Computed values

[r2SCAN] IrK3O4 in #139: formation energy per atom = -1.39 eV atom⁻¹
[r2SCAN with HSE06 band edges] Ba2MgB6O12 in R-3, Be on B's site, in the growth that favours it most (remark: further charges may be stable): E_f(q = 0, E_F = E_VBM) = 2.50 eV, E_f(q = -1, E_F = E_VBM) = 4.21 eV
[r2SCAN] Sr2Au4InGa3 in P-4m2: DOS at the Fermi level = 0.41 per eV per atom
[r2SCAN] BCCo2Sc in #63: ħω_p = 3.37 eV, root mean square (RMS) electron velocity on the Fermi surface = 2.82 ×10⁵ m/s, ρλ = 13.3 ×10⁻¹⁶ Ω m², minimum plasma frequency = 3.02 eV, ħω_p (max) = 3.58 eV, ρλ product along the best axis = 11.5 ×10⁻¹⁶ Ω m²